First-principles data

We ran r2SCAN+rVV10 on rhombohedral IrY2Te (R3m) and found that its formation enthalpy is -1.15 eV atom⁻¹.
When orthorhombic Al2Cu3Ir (Cmmm) is calculated with r2SCAN, the formation enthalpy is -0.31 eV atom⁻¹.
We ran r2SCAN+rVV10 on RuB4 (Pmmn) and found that its formation enthalpy is -0.09 eV atom⁻¹.
When C15 Ir2Lu is calculated with PBE+D3, the formation enthalpy is -0.77 eV atom⁻¹.